First-principles data

Ba2GaS5Y in No. 2 by r2SCAN+rVV10 → mean atomic volume 26.1 Å³ per atom
Al3PdZr2 in No. 166 by r²SCAN → volume dependence of the magnetic moment, ∂ln m/∂ln V 0.90, B 132 GPa
galena (PbS) in Fm-3m by r2SCANh → calculated lowest direct bandgap 1.01 eV; vs expt.: smallest direct gap = 0.41 eV (rocksalt, 300 K, direct)
Ac2CoMnO6 in No. 225 by r2SCAN+U → mean atomic volume 12.2 Å³ per atom
CuPtF6 in Cc by r²SCAN → electron effective mass along a direction 16° from [101] 6.7 m_0, electron mass parallel to the b-axis 18 m_0, electron effective mass along a direction 18° from [10−1] 20 m_0
CrNbP (001) in No. 62, Nb-terminated, with P beneath by r²SCAN → γ_surf 2.60 J m-2
O6Pd3Sr in No. 65 by r²SCAN → N(EF) 0.074 per eV per atom
Al3C2O5Sc3 in No. 194 by r²SCAN (remark: without LO-TO splitting) → ω_max(Γ) 813 1/cm
Ba4BiBrTe2 in No. 139 by PBEsol+D3 → lowest zone-centre optic mode frequency (negative when imaginary) 35.65 1/cm
Y2TiNi4Ge3 in P-4m2 by r²SCAN → magnetic moment per atom 0.18 Bohr magnetons per atom
Se2SnZn in No. 160 by r2SCAN+D3(BJ) → lowest zone-centre optic mode frequency (negative when imaginary) 36.81 1/cm
As6Ga8PSb in No. 6, Bi_As (site 6 of 6), 1 in every 12 substituted by r²SCAN → lattice parameter a 7.039 angstrom, unit-cell edge length b 4.060 angstrom, c 13.44 angstrom, avg. dopant–NN distance (4 neighbors) 2.640 angstrom, per-atom volume change ΔV/V0 2.175 %